Computed values

## Y2PdZn2 intermetallic [C2/m]
r²SCAN results
real permittivity ε′ at 633 nm: -11
imaginary dielectric function ε2(633 nm): 12

## Tl2PtCl6 [Fm-3m]
r2SCAN+rVV10 results
avg. Bader charge (Tl): 0.79 e
avg. Bader charge (Pt): 1.07 e
avg. Bader charge (Cl): -0.44 e

## lead tin sulfide Pb2SnS3 [Amm2]
rev-vdW-DF2 results
atomic volume: 25.3 A^3/atom

## ThCd2Sn intermetallic [P4/mmm]
r²SCAN results
maximum ρλ over the transport axes: 16.7 ×10⁻¹⁶ Ω m²